compound; space group; system; method; remark; result; experiment
MgZn5O6; P-3m1; at a pressure of 6 GPa; DFT-HSE06; -; atomic volume 9 Å³/atom; -
Sc2Fe4SiGeC2; Amm2; -; r2SCAN+rVV10; doubtful: the average over energy may be far from the value at the Fermi level itself, and can even change the other way; electronic DOS in a window of about ±0.2 eV centered on the Fermi energy 0.784 states/eV per atom; -
C10H12CuN2O8S2; P2_1/c; -; r2SCAN+rVV10; -; electron m* at 2° relative to the c axis 9.6 m_0; -
Ge2Sb2Se5; P-3m1; -; HSE06+SOC; -; "electrical conductivity per relaxation time σ/τ of the undoped material at 300 K 5.2 ×10¹⁸ per Ω m s; electrical conductivity per relaxation time σ/τ of the undoped material at 600 K 10 ×10¹⁸ per Ω m s; electrical conductivity per relaxation time σ/τ of the undoped material at 900 K 15 ×10¹⁸ per Ω m s"; -
In8P3Sb5; Cm; Cm site ordering, fraction of unlike pairs = 46%; DFT-r2SCAN; -; "ρ_calc 5.344 g/cm^3; mean nearest-neighbor separation 2.663 Å; a-axis length 14.82 Å; unit cell dimension b 4.463 Å; lattice parameter c 15.46 Å; lattice angle β of the conventional cell 100.1 degrees"; -
amorphous Ti39Y35Zr26 oxide; -; -; r2SCAN+rVV10; a learned potential made the glass; "optical dielectric constant 4.63; total static dielectric constant 23.3"; -
MnF3; P2_1/c; -; DFT-HSE06; -; largest magnitude of the magnetisation integrated over one Mn-centred atomic sphere 3.29 μ_B; MnF3 (monoclinic, C2/c): ordered moment = 4 μB (for Mn, neutron diffraction)
Ca2In2S5; P-3m1; -; DFT-HSE06; -; "calculated smallest direct gap 1.67 eV; calculated Eg^SOC 1.64 eV"; -
ScMoC2; P6_3/mmc; (11-20) surface, 6.2 Å thin film; DFT-HSE06; -; calculated energy band gap 0.0 eV; -
chalcopyrite CdSnAs2; I-42d; -; MACE-MPA-0+D3(BJ) (machine-learned potential); -; frequency of the lowest Γ-point optical mode (negative values denote imaginary frequencies) 24.36 cm^-1; -
La2NiGa6; Fm-3m; -; DFT-r2SCAN; -; "La-5d N(EF) per eV per La atom 0.46; La-4f N(EF) per eV per La atom 0.10; Ni-3d N(EF) per eV per Ni atom 0.44; Ga-4s N(EF) per eV per Ga atom 0.052; Ga-4p N(EF) per eV per Ga atom 0.18"; -
Sn2P2S6; R-3; p-type transport; HSE06+SOC; -; "max. power factor/τ (T = 300 K) 20 ×10¹⁰ W/(m K² s); max. power factor/τ (T = 600 K) 40 ×10¹⁰ W/(m K² s); max. power factor/τ (T = 900 K) 55 ×10¹⁰ W/(m K² s)"; -
C9H20LiN3O2S; P-1; -; r2SCAN+rVV10; -; "H 1s orbital occupancy per atom 0.7; DOS-weighted average of E − E_VBM over occupied H 1s states -5.56 eV; S 3p orbital occupancy per atom 1.6; DOS-weighted average of E − E_VBM over occupied S 3p states -7.46 eV"; -
RbCd4As3; R-3m; p-type transport; r2SCAN+SOC; The undoped crystal's own electrons and holes change the coefficient by 10 μV/K or more up to 10¹⁹ per cm³ at 300 K, up to 10²⁰ at 600 K and up to 10²⁰ at 900 K, and the second set's often at heavier doping and lower temperature too. Those values, of which some even have their sign reversed, hang on the gap, and on giving electrons and holes the same relaxation time. r2SCAN usually makes a gap too narrow; "S (900 K, doping 1e+18 cm⁻³) -68 μV K⁻¹; S (900 K, doping 1e+19 cm⁻³) -57 μV K⁻¹; S (900 K, doping 1e+20 cm⁻³) 70 μV K⁻¹"; -
Dy2OS2; P21/c; -; DFT-r2SCAN; -; "shear modulus 47.8 GPa; E-modulus 124 GPa; Poisson's ratio 0.29; ρ_calc 7.01 g/cm^3; bulk modulus 98.7 GPa; universal anisotropy 0.23"; -
SrFeCuAs2; P3m1; -; DFT-r2SCAN; -; formation enthalpy -0.6 eV per atom; -
Ba2Ta2O7; Cmcm; -; DFT-r2SCAN; -; K0 109 GPa; -
Li4Ca2MgSi2N6; C2/m; As substituting for N (7-fold site), 16.7% As; DFT-HSE06; -; "calculated max. energy gap near EF 3.278 eV; calculated HOMO-LUMO energy gap ΔEHL 3.278 eV"; -
FeNi4; Immm; under biaxial strain of +3% in the (100) plane; DFT-r2SCAN; -; atomic volume 11 Å³/atom; -
Fe3Al2B2; P2/m; -; DFT-r2SCAN; -; "shear modulus 128 GPa; E-modulus 309 GPa; Poisson's ratio 0.21; ρ_calc 5.84 g/cm^3; bulk modulus 176 GPa; universal anisotropy 0.14"; -
Na4ScIn3S8; R-3m; -; DFT-r2SCAN; -; "magnitude of e²qQ/h at the In site 22.5 MHz; highest In NQR frequency 3.69 MHz"; -
La2Ni4Al5; Fmmm; -; DFT-r2SCAN; -; "ε2 at 3 eV excluding the intraband (Drude) term 13; ε2 at 5 eV excluding the intraband (Drude) term 8.4"; -
ZrNb2CN2; I4mm; -; DFT-r2SCAN; -; "a-axis length 3.164 Å; lattice parameter c 13.71 Å; ρ_calc 7.670 g/cm^3; mean nearest-neighbor separation 2.198 Å"; -
MnCd; Pm-3m; -; DFT-r2SCAN; -; formation enthalpy 0.1 eV per atom; -